| Formula | Method | Polycrystalline P-wave velocity VP [km/s] | Polycrystalline transverse sound velocity [km/s] | Debye temperature θD calculated from elastic constants [K] |
|---|---|---|---|---|
| delta-Lu6UO12 | r2SCAN, from the elastic constants | 4.96 | 2.55 | 355 |